According to r2SCAN+rVV10, BaAgScTe₃ in Cmcm has a distance to the next valence band of 0.06 eV.

At the r2SCAN+rVV10 level, Tl2HgSiS4 in I-42m shows a distance to the next valence band of 0.42 eV.

According to r2SCAN+rVV10, TlTbMgBr₆ in P3̄1c has a distance to the next valence band of 0.46 eV.

According to DFT (r2SCAN), Ca₃MoN₄ in Pnma has a distance to the next valence band of 0.00 eV.

According to DFT (r2SCAN), LiZnAsO₄·H₂O in Pna2₁ has a distance to the next valence band of 0.00 eV.

At the r2SCAN+rVV10 level, Cs₃TlBr₄ in P2/c shows a distance to the next valence band of 0.00 eV.

According to r2SCAN+rVV10, LaGeTe₃ in P2₁/c has a distance to the next valence band of 0.00 eV.

According to r2SCAN+rVV10, C₉H₁₀AgNO₃ in P2₁ has a distance to the next valence band of 0.25 eV.

According to DFT (r2SCAN), K₂SnF₄ in Fdd2 has a distance to the next valence band of 1.56 eV.

At the DFT (r2SCAN) level, alpha-thorium pyrophosphate shows a distance to the next valence band of 0.00 eV.

According to r2SCAN+rVV10, Cu₂MoTe₄ in I4̄2m has a distance to the next valence band of 0.00 eV.

According to r2SCAN+rVV10, HgZn₂Te₃ in Cc has a distance to the next valence band of 0.00 eV.

At the r2SCAN+rVV10 level, C₁₅H₉ClN₄O in P1̄ shows a distance to the next valence band of 0.07 eV.

At the r2SCAN+rVV10 level, ordered Cs₀.₅Rb₀.₅ZnAs in P3̄m1 shows a distance to the next valence band of 0.00 eV.

At the DFT (r2SCAN) level, LaNb₇O₁₉ in P321 shows a distance to the next valence band of 0.00 eV.

According to DFT (r2SCAN), Na2Tl(CO3)(PO4) in P21/m has a distance to the next valence band of 0.00 eV.

According to r2SCAN+rVV10, (C12H10O4N2)Cl2 in C2 has a distance to the next valence band of 0.01 eV.

At the DFT (r2SCAN) level, KPd₂(PO₄)₃ in R3̄ shows a distance to the next valence band of 0.00 eV.

At the r2SCAN+rVV10 level, Ga₄SnSb₂Te in I4̄2m shows a distance to the next valence band of 0.00 eV.

At the r2SCAN+rVV10 level, C₂H₆NI₂ in P1̄ shows a distance to the next valence band of 0.30 eV.

At the r2SCAN+rVV10 level, C₁₃H₁₂O₂ in P1̄ shows a distance to the next valence band of 0.24 eV.

According to r2SCAN+rVV10, C₂₂H₁₆N₂O₈ in P1̄ has a distance to the next valence band of 0.00 eV.

According to r2SCAN+rVV10, Tl₂BeCl₄ in P2₁/m has a distance to the next valence band of 0.00 eV.

According to DFT (r2SCAN), PtRhSbO₆ in P3̄1c has a distance to the next valence band of 0.07 eV.